First-principles data

- rhombohedral yttrium scandate (YScO3) (R3c, No. 161): PET-OMAD-S (machine-learned potential) entropy at 298.15 K 94.95 J/(mol K)